Ba4SeSiTe (space group #24), (001)-oriented surface, slab: large / the study of adsorption in HSE06 (starting from r2SCAN+rVV10's structures) (remark: at this coverage) / H adsorption energy (HSE06): -0.41 eV
Br3Cl3Ge2Sr (space group #8) / PET-MAD-S 1.6 (machine-learned potential) (remark: doubtful: it includes the strain energy of another functional's geometry) / formation energy referenced to the C2/m phases of SrGe2Br6 and SrGe2Cl6: 3.318 meV/atom
CaCu4Al8 (space group I4/mmm) / phonons alone in r2SCAN, at 300 K / electron mean free path λ at 300 K (r2SCAN, with any SOC correction): 20.3 nm / intrinsic (phonon-limited) resistivity ρ at 300 K: 10.29 μΩ-cm
Cs2RbZn3H9 (space group R-3m) / r2SCAN / lowest zone-centre optic mode frequency (negative when imaginary): -632.8 cm^-1
O0.6667Zr0.1667Si0.1667 glass, interstitial Cl / HSE06 (remark: this method failed its lab check; a learned potential made the glass) / σ of ε(+1/0) − E_VBM over sites: 0.25 eV / σ of ε(0/-1) − E_VBM over sites: 0.29 eV / σ of ε(+1/-1) − E_VBM over sites: 0.17 eV
AuCu2Zn (space group #123) / PBEsol / heat of formation: -0.1 eV/atom
Ba2Bi3GePd4 (space group #115) / r2SCAN+rVV10 / density: 9.39 g cm⁻³
Co2MgO4 (space group #10), (10-2)-oriented surface, non-spin-polarized / r2SCAN / E_surf: 1.6 J/m²
Al3CaSi (space group #107) / r2SCAN / ε2^inter(0.5 eV): 29 / ε2^inter(0.75 eV): 19 / ε2^inter(1 eV): 18 / ε2^inter(1.25 eV): 21 / ε2^inter(1.5 eV): 20 / ε2^inter(2 eV): 26
BaNiPuS3 (space group #63) / r2SCAN / barium electric field gradient (Vzz): -4.17 ×10²¹ V/m² / Ba-site field-gradient asymmetry parameter: 0.36 / size of the Ba NMR quadrupolar coupling CQ: 23.8 MHz / highest nuclear quadrupole resonance frequency of barium: 12.2 MHz / nickel electric field gradient (Vzz): 2.78 ×10²¹ V/m² / Ni-site field-gradient asymmetry parameter: 0.60
GaCr4S8 (space group F-43m) / r2SCAN / local magnetic moment on Ga: 0.03 Bohr magnetons / local magnetic moment on Cr: 2.64 Bohr magnetons
MgGa2Te4 (space group I-42m) / r2SCAN+rVV10 / bulk modulus K: 34 GPa
Nd2O7Pt2 (space group #227) / HSE06 / heat of formation: -2.0 eV/atom
La4N2S3 (space group #12) / HSE06 / optical dielectric constant: 5.64 / refr. index: 2.37 / optical anisotropy Δn: 0.053 / electronic zero-frequency reflectivity R(0): 0.166 / electronic polarisability: 32.5 Å³ per formula unit
zinc-blende BeTe, +1.5% equibiaxial strain in (111), other strain components zero / DD-PBE0 / calculated smallest direct gap: 4.206 eV; vs expt.: unstrained BeTe (F-43m): smallest direct gap 4.2 eV
AlBa2Ga3Zn4 (space group #115) / r2SCAN / ε2^inter(3 eV): 14 / ε2^inter(5 eV): 5.4
CaO8SrU2 (space group #10) / r2SCAN (remark: doubtful) / electron band mass: 3.42 m0
C4NbSiTi2 (space group #156) / r2SCAN / volume: 13 Å^3/atom
AsS2 (space group P21), electrons / HSE06 with spin–orbit coupling / maximum power factor per unit relaxation time (PF/τ) at 300 K: 7.5 ×10¹⁰ W/(m K² s) / maximum power factor per unit relaxation time (PF/τ) at 600 K: 20 ×10¹⁰ W/(m K² s) / maximum power factor per unit relaxation time (PF/τ) at 900 K: 32 ×10¹⁰ W/(m K² s)
As3LiO8 (space group #14) / HSE06 / calculated direct band gap: 3.10 eV / calculated E_gap with SO coupling: 3.10 eV / density: 5.49 g cm⁻³ / E_compound − E_competing phases: 63 meV/atom
AlSiSr (space group #194) / r2SCAN / density of electronic states at εF: 0.41 per eV per atom
Ca3MnO4 (space group #12) / r2SCAN+U / upper limit of the phonon spectrum: 558 cm^-1 / highest Γ-point LO phonon wavenumber: 558 cm^-1 / average phonon frequency: 287 cm^-1 / Debye temperature ΘD based on the mean phonon frequency ⟨ω⟩: 551 K / width of the largest phonon bandgap: 0 cm^-1 / phonon zero-point energy EZP: 53.5 meV/atom
C2TiV2 (space group #166) / r2SCAN / density: 5.46 g cm⁻³ / E_compound − E_competing phases: 8 meV/atom / cohesive energy per atom: 6.59 eV/atom / density of states at the Fermi energy: 0.29 per eV per atom
Al3Co4Si (space group #123), (100)-oriented surface, outermost layer half a layer of Co, subsurface Al3Si / r2SCAN / direction-averaged surface stress (tensile positive): 3.5 N/m
BBaO4Y (space group #189) / r2SCAN / magnetic moment: 0.0 μB per atom
Rh8SnSb2 (space group Immm) / r2SCAN / number of 4d electrons per rhodium atom in filled states: 8.4 / normalized first moment of the occupied Rh 4d projected density of states about EF: -2.56 eV / number of 5s electrons per tin atom in filled states: 1.3 / normalized first moment of the occupied Sn 5s projected density of states about EF: -8.58 eV / number of 5p electrons per tin atom in filled states: 2.6 / normalized first moment of the occupied Sn 5p projected density of states about EF: -4.30 eV
CeCu5Sn (space group Pnma) / r2SCAN / Ce 5d partial density of states at the Fermi level per eV per Ce atom: 0.52 / Ce 4f partial density of states at the Fermi level per eV per Ce atom: 1.15 / Cu 3d partial density of states at the Fermi level per eV per Cu atom: 0.063 / Sn 5s partial density of states at the Fermi level per eV per Sn atom: 0.019 / Sn 5p partial density of states at the Fermi level per eV per Sn atom: 0.23
B6W (space group #47) / r2SCAN / density: 7.29 g cm⁻³ / E_compound − E_competing phases: 274 meV/atom / cohesive energy per atom: 6.35 eV/atom / density of states at the Fermi energy: 0.11 per eV per atom
C3TaZr2 (space group #139) / r2SCAN / number of 4d electrons per zirconium atom in filled states: 2.8 / number of 5d electrons per tantalum atom in filled states: 3.6 / number of 2p electrons per carbon atom in filled states: 3.3 / normalized first moment of the occupied C 2p projected density of states about EF: -3.59 eV
CoAuCuBi3 (space group P-3m1), at 1.5 GPa / r2SCAN / volume: 21 Å^3/atom
CuP3Sr2Zn2 (space group #194) / HSE06 with spin–orbit coupling / intrinsic charge-carrier density (ni, 600 K): 2.8e+16 cm⁻³ / intrinsic charge-carrier density (ni, 900 K): 7.8e+17 cm⁻³
hP12-WB2 (space group P63/mmc) / HSE06+D3 / heat of formation: -0.4 eV/atom